Simulation summary

m-O2Zr, Ge_Zr; HSE (remark: shallow levels aren't counted); most positive stable net charge 1 e; minimum stable charge -2 e
zinc-blende InP [F-43m], Ga on P's site; HSE (remark: shallow levels aren't counted); most positive stable net charge 4 e; minimum stable charge -2 e
low quartz (O2Si), C_O; HSE (remark: shallow levels aren't counted); most positive stable net charge 2 e; minimum stable charge -2 e
zircon-type HfO4Si, (B_Si + V_O) complex; HSE (remark: shallow levels aren't counted); most positive stable net charge 2 e
rutile GeO2 [P4_2/mnm], (As_Ge + V_O) complex; HSE (remark: shallow levels aren't counted); most positive stable net charge 3 e; minimum stable charge -1 e
4H-CSi, (Ga_Si + Ge_Si) complex; HSE (remark: shallow levels aren't counted); most positive stable net charge 0 e; minimum stable charge -1 e
bixbyite In2O3 [Ia-3], (Mo_In + Zr_In) complex; HSE (remark: shallow levels aren't counted); most positive stable net charge 4 e; minimum stable charge 2 e
wurtzite AlN, (S_N + S_N) complex; HSE (remark: shallow levels aren't counted); most positive stable net charge 2 e; minimum stable charge -1 e
ZrSiO4 [I41/amd], La on Zr's site; HSE (remark: shallow levels aren't counted); most positive stable net charge 1 e; minimum stable charge -1 e
sinoite (N2OSi2), (V_O + V_Si) complex; HSE (remark: the host may rearrange around v_O–v_Si(+2); a lower state of v_O–v_Si(+2) may be missing; shallow levels aren't counted); most positive stable net charge 2 e
ZB AsGa, (Cu_Ga + O_As) complex; HSE (remark: shallow levels aren't counted); most positive stable net charge 0 e; minimum stable charge -1 e
rutile SnO2 [P42/mnm], F on O's site next to Ga on Sn's site; HSE (remark: shallow levels aren't counted); most positive stable net charge 1 e; minimum stable charge 0 e
beta-Ga2O3, (Zn_Ga + Zn_Ga) complex; HSE (remark: the host may rearrange around Zn_Ga–Zn_Ga(+1); shallow levels aren't counted); most positive stable net charge 1 e
Si-I, (C_Si + Te_Si) complex; HSE (remark: shallow levels aren't counted); most positive stable net charge 1 e; minimum stable charge 0 e